Simulation summary

Sr₂RhAu (P2₁/m) was studied in DFT (r2SCAN), where its shear modulus equals 20.7 GPa, its Young's modulus equals 53.5 GPa, its Poisson ratio equals 0.29, its density equals 7.20 g/cm³, its hydrostatic bulk modulus equals 42.9 GPa and its universal anisotropy index equals 0.31. Ba₂ZnF₆ (P2₁/c) was studied in DFT (r2SCAN), where its shear modulus equals 17.4 GPa, its Young's modulus equals 45.3 GPa, its Poisson ratio equals 0.30, its density equals 4.91 g/cm³, its hydrostatic bulk modulus equals 34.7 GPa and its universal anisotropy index equals 1.3. Within DFT (r2SCAN), NaYbAlH₂F₄ (P321) is found to have a shear modulus of 23 GPa and a Young's modulus of 61 GPa. Ni₃Pd₅Se₂ (P1) was studied in DFT (r2SCAN), where its shear modulus equals 27 GPa and its Young's modulus equals 77 GPa. Within r²SCAN+rVV10, KOsOBr₄ (C2/m) is found to have a shear modulus of 19.8 GPa, a Young's modulus of 48.7 GPa, a Poisson ratio of 0.23, a density of 5.35 g/cm³, a hydrostatic bulk modulus of 21.2 GPa and a universal anisotropy index of 4.6. Within r²SCAN+rVV10, SnBNSe (P2₁) is found to have a shear modulus of 26 GPa and a Young's modulus of 67 GPa. Sr(OH)Br (C2/m) was studied in DFT (r2SCAN), where its shear modulus equals 10.8 GPa, its Young's modulus equals 28.9 GPa, its Poisson ratio equals 0.33, its density equals 3.69 g/cm³, its hydrostatic bulk modulus equals 27.8 GPa and its universal anisotropy index equals 0.58. Within DFT (r2SCAN), D019 Mg₃Sn is found to have a shear modulus of 14.8 GPa, a Young's modulus of 40.1 GPa, a Poisson ratio of 0.36, a density of 3.59 g/cm³, a hydrostatic bulk modulus of 47.2 GPa and a universal anisotropy index of 0.70. Pd₉AuGa₂ (P4/mmm) was studied in DFT (r2SCAN), where its shear modulus equals 39.7 GPa, its Young's modulus equals 111 GPa, its Poisson ratio equals 0.40, its density equals 12 g/cm³, its hydrostatic bulk modulus equals 177 GPa and its universal anisotropy index equals 2.2. Ba₁₉In₉N₉ (C2/m) was studied in r²SCAN+rVV10, where its shear modulus equals 13 GPa and its Young's modulus equals 33 GPa. Within DFT (r2SCAN), NbMnNi₂ (P4/mmm) is found to have a shear modulus of 91.2 GPa, a Young's modulus of 234 GPa, a Poisson ratio of 0.28, a density of 8.71 g/cm³, a hydrostatic bulk modulus of 176 GPa and a universal anisotropy index of 0.86. Measurements on Fe3O4 (cubic, Fd-3m) find a Young's modulus of 230 GPa (polycrystal, 293 K, isotropic average from single-crystal data). Measurements on Fe3O4 (magnetite, inverse spinel, Fd-3m) find a shear modulus of 60.3 GPa (single crystal, VRH average from single-crystal constants, GHz ultrasonic interferometry). Within r²SCAN+U, Fe3O4 (P41) is found to have a shear modulus of 68 GPa and a Young's modulus of 183 GPa. In the lab, MnAlGe (P4/nmm) shows a density of 5.65 g/cm³ (tetragonal). C38-type MnAlGe was studied in DFT (r2SCAN), where its shear modulus equals 72.0 GPa, its Young's modulus equals 177 GPa, its Poisson ratio equals 0.23, its density equals 5.76 g/cm³, its hydrostatic bulk modulus equals 109 GPa and its universal anisotropy index equals 0.37. pyrochlore Mn₂Sb₂O₇ was studied in r²SCAN+U, where its shear modulus equals 97 GPa and its Young's modulus equals 246 GPa. Y₂O₂(CN₂) (P3̄m1) was studied in DFT (r2SCAN), where its shear modulus equals 28.1 GPa, its Young's modulus equals 78.7 GPa, its Poisson ratio equals 0.40, its density equals 4.26 g/cm³, its hydrostatic bulk modulus equals 129 GPa and its universal anisotropy index equals 5.2. Within DFT (r2SCAN), Y₃MoB₇ (Cmcm) is found to have a shear modulus of 151 GPa, a Young's modulus of 350 GPa, a Poisson ratio of 0.16, a density of 5.52 g/cm³, a hydrostatic bulk modulus of 172 GPa and a universal anisotropy index of 0.13. Within r²SCAN+rVV10, perovskite BaHfS₃ is found to have a shear modulus of 39 GPa and a Young's modulus of 102 GPa. TlCu(CO₃)(OH) (P6₃/m) was studied in r²SCAN+rVV10, where its shear modulus equals 18.3 GPa, its Young's modulus equals 46.5 GPa, its Poisson ratio equals 0.27, its density equals 5.64 g/cm³, its hydrostatic bulk modulus equals 32.3 GPa and its universal anisotropy index equals 0.29. Ta₁₄WMo (P4/mmm) was studied in DFT (r2SCAN), where its shear modulus equals 66.4 GPa, its Young's modulus equals 180 GPa, its Poisson ratio equals 0.36, its density equals 16.5 g/cm³, its hydrostatic bulk modulus equals 213 GPa and its universal anisotropy index equals 0.01. Within DFT (r2SCAN), Ba3Cu2Sn4 (C2/m) is found to have a shear modulus of 24.8 GPa, a Young's modulus of 62.3 GPa, a Poisson ratio of 0.26, a density of 5.85 g/cm³, a hydrostatic bulk modulus of 41.3 GPa and a universal anisotropy index of 0.14. Y6Si2BiTe3 (C2/m) was studied in r²SCAN+rVV10, where its shear modulus equals 42.1 GPa, its Young's modulus equals 104 GPa, its Poisson ratio equals 0.23, its density equals 5.79 g/cm³, its hydrostatic bulk modulus equals 65.1 GPa and its universal anisotropy index equals 0.71. Within DFT (r2SCAN), SrCaAu₄ (P6/mmm) is found to have a shear modulus of 17.3 GPa, a Young's modulus of 47.7 GPa, a Poisson ratio of 0.38, a density of 10.6 g/cm³, a hydrostatic bulk modulus of 56.0 GPa and a universal anisotropy index of 1.4. Na₄CrSbO₆ (C2) was studied in r²SCAN+U, where its shear modulus equals 69.2 GPa, its Young's modulus equals 170 GPa, its Poisson ratio equals 0.23, its density equals 4.46 g/cm³, its hydrostatic bulk modulus equals 101 GPa and its universal anisotropy index equals 0.47. Within DFT (r2SCAN), Y₃Mg₃PdCuAg (P6̄) is found to have a shear modulus of 21.7 GPa, a Young's modulus of 58.6 GPa, a Poisson ratio of 0.35, a density of 5.14 g/cm³, a hydrostatic bulk modulus of 65.5 GPa and a universal anisotropy index of 1.4.